Simulation summary

Calculations on Y3RuZn2 [P4/mmm] with DFT (r2SCAN) yield a stiffness coefficient c11 of 134 GPa, a stiffness coefficient c12 of 57.0 GPa, a stiffness coefficient c13 of 54.8 GPa, a stiffness coefficient c33 of 103 GPa, a stiffness coefficient c44 of 42.2 GPa and a stiffness coefficient c66 of 43.4 GPa.
With r2SCAN+rVV10, we obtain for Y6CS2 [#12] a stiffness coefficient c46 of 12.9 GPa.